DFT results

According to r²SCAN, BaCO3 (Pmmn) (at 300 K) has a frequency below which heat is carried (50%) of 56 cm-1 and a frequency below which heat is carried (90%) of 197 cm-1.
At the r²SCAN level, K3ReH6 (Fm-3m) shows an electron density of states mass of 6.1 m_e, an effective density of conduction states at 300 K of 3.8e+20 per cm³, a distance to the next conduction band of its spin of 0.00 eV, a hole mass of 6.1 m_e, a hole density of states mass of 7.0 m_e and an effective density of valence states at 300 K of 4.7e+20 per cm³.